DFT results

ScHfPd<sub>3</sub> (C2/m, #12) was studied in DFT (r2SCAN), where its reflectivity for light of wavelength 450 nm equals 39 %, its reflectivity for light of wavelength 550 nm equals 40 %, its reflectivity for light of wavelength 633 nm equals 45 % and its reflectivity for light of wavelength 650 nm equals 47 %.
Pd<sub>3</sub>Au<sub>2</sub>In<sub>4</sub> (C2/m, #12) was studied in DFT (r2SCAN), where its reflectivity for light of wavelength 450 nm equals 56 %, its reflectivity for light of wavelength 550 nm equals 63 %, its reflectivity for light of wavelength 633 nm equals 68 % and its reflectivity for light of wavelength 650 nm equals 69 %.
rock salt ZnSe was studied in DFT (r2SCAN), where its reflectivity for light of wavelength 450 nm equals 39 %, its reflectivity for light of wavelength 550 nm equals 35 %, its reflectivity for light of wavelength 633 nm equals 31 % and its reflectivity for light of wavelength 650 nm equals 30 %.
Te (Pm-3m, #221) was studied in r2SCAN+rVV10, where its reflectivity for light of wavelength 450 nm equals 97 %, its reflectivity for light of wavelength 550 nm equals 97 %, its reflectivity for light of wavelength 633 nm equals 98 % and its reflectivity for light of wavelength 650 nm equals 98 %.
Within DFT (r2SCAN), La<sub>2</sub>MgIr<sub>3</sub>Al<sub>4</sub> (P-4m2, #115) is found to have a reflectivity for light of wavelength 450 nm of 54 %, a reflectivity for light of wavelength 550 nm of 49 %, a reflectivity for light of wavelength 633 nm of 54 % and a reflectivity for light of wavelength 650 nm of 54 %.
LaIrSn<sub>3</sub> (I4mm, #107) was studied in DFT (r2SCAN), where its reflectivity for light of wavelength 450 nm equals 53 %, its reflectivity for light of wavelength 550 nm equals 53 %, its reflectivity for light of wavelength 633 nm equals 54 % and its reflectivity for light of wavelength 650 nm equals 55 %.
Within r2SCAN+rVV10, La<sub>4</sub>Sb<sub>2</sub>PS (P2/m, #10) is found to have a reflectivity for light of wavelength 450 nm of 34 %, a reflectivity for light of wavelength 550 nm of 31 %, a reflectivity for light of wavelength 633 nm of 31 % and a reflectivity for light of wavelength 650 nm of 32 %.
Within DFT (r2SCAN), Ag5TeO4 (C2/m) is found to have a reflectivity for light of wavelength 450 nm of 21 %, a reflectivity for light of wavelength 550 nm of 25 %, a reflectivity for light of wavelength 633 nm of 39 % and a reflectivity for light of wavelength 650 nm of 42 %.